First-principles data

* Cs₂BiPaO₆ (Fm-3m): HSE06 computed Eg^dir 2.41 eV, computed E_gap with SO coupling 1.98 eV, computed direct gap Eg,dir with spin-orbit coupling included 2.46 eV
* WTeS on Mo0.25W0.75Se2: r2SCAN+rVV10 with HSE06 band edges (remark: this method failed a lab check: barrier for holes) barrier height for holes going from Mo₀.₂₅W₀.₇₅Se₂ to WTeS 0.672 eV
* TiGaAl₂ (I4/mmm): r2SCAN mean Bader effective charge QB of Ti 1.05 e, mean Bader effective charge QB of Ga -0.92 e, mean Bader effective charge QB of Al -0.06 e
* Sc2SbS (R-3m): r2SCAN+rVV10 mean atomic volume 21 Å3/atom
* RbNaPuCl₆ (P-31c): r2SCAN+rVV10 valence-band effective DOS at room temperature 3.2e+20 cm⁻³, ΔE to next VB (same spin) 0.00 eV, depth of the opposite-spin valence-band top below the VBM 0.80 eV
* KLiTiTe3 (P21/m): r2SCAN+rVV10 m*h,b 0.088 m₀, hole effective mass mh* at 3° from [100] 8.0 m₀, hole effective mass at 3° from the normal to the ab plane 9.1 m₀
* IrV₃O₉ (C2/c), C substitutional on O (C_O), site 8f at 0.1 0.39 0.91: r2SCAN with HSE06 band edges (remark: further charges may be stable) ZPL of the conduction-band-to-defect transition (initial charge state +1) 0.84 eV, lattice relaxation energy for electron capture by the +1 charge state 0.24 eV, emission peak energy for radiative electron capture in charge state +1 0.61 eV
* Mn2HfTiO6 (R3): r2SCAN+U valence-band effective DOS at room temperature 4.2e+20 cm⁻³, ΔE to next VB (same spin) 0.00 eV, depth of the opposite-spin valence-band top below the VBM 0.10 eV